Y3In2Ga2AlN8 (space group C222) was studied in SevenNet-l3i5+D3(BJ) (machine-learned potential), where its unit cell volume equals 394.6 Å³ and its number of formula units Z equals 2.

tetragonal Ga₂CuLaCd (space group I4̄m2) was studied in SOGGA11, where its unit cell volume (Z = 2) equals 215.9 Å³.

Within DFT-r2SCAN, Fe8CoNi (space group P3m1) is found to have a cell volume V of 118.4 Å³ and a number of atoms in the cell of 10.

Within HSE06+D3, rhombohedral C₄Cl₃CoO₄Sn (space group R3) is found to have a volume of the conventional unit cell (hexagonal axes) of 821.6 Å³ and a number of atoms in the cell of 39.

Within DFT-r2SCAN, Mg5NbRh6 (space group Cmmm) is found to have a cell volume V of 357.6 Å³ and a number of atoms in the cell of 24.

Within EAM (force field), Ti3Pd (space group Pm-3n) is found to have a unit cell volume of 140.5 Å³, a number of formula units Z of 2 and a volume per atom of 17.56 Å³.

Within r²SCAN+U+rVV10, monoclinic V₃SnLi₂O₈ (space group Cc) is found to have a unit-cell volume (Z = 4) of 572.9 Å³ and a volume per atom of 10.23 Å³.

Within r²SCAN+D4, SbSI (space group Pmmn) is found to have a unit cell volume (Z = 2) of 201.2 Å³.

Within r²SCANh, triclinic Sn₁₅MnCa₁₆O₄₈ (space group P1̄) is found to have a unit cell volume of 971.2 Å³ and a number of atoms in the cell of 80.

Within MACE-MPA-0 (machine-learned potential), diamond cubic Si (space group Fd-3m) is found to have a unit-cell volume (8 atoms) of 163.4 Å³.

tetragonal Sc₂Sr₃O₇ (space group I4/mmm) was studied in DFT-r2SCAN, where its volume of the unit cell equals 347.8 Å³ and its number of atoms in the cell equals 24.

triclinic PuCuLi₂Cl₈ (space group P1̄) was studied in r²SCAN+rVV10, where its volume of the unit cell equals 275.4 Å³, its number of atoms in the cell equals 12 and its volume per atom equals 22.95 Å³.

MoOCl4 (space group I4) was studied in r²SCAN+D4, where its conventional cell volume (12 atoms) equals 284.5 Å³ and its volume per atom equals 23.71 Å³.

Within DFT-r2SCAN, orthorhombic Cu₂K₂SSe (space group Amm2) is found to have a unit cell volume of 342.8 Å³ and a number of formula units Z of 2.

Within DFT-PBEsol, zinc-blende ZnSe (space group F-43m) is found to have a volume of the conventional unit cell (Z = 4) of 178.8 Å³ and a volume per atom of 22.35 Å³.

orthorhombic CSi₅ (space group Cmc2₁) was studied in DFT-PBEsol, where its volume of the conventional unit cell equals 423.2 Å³ and its number of formula units Z equals 4.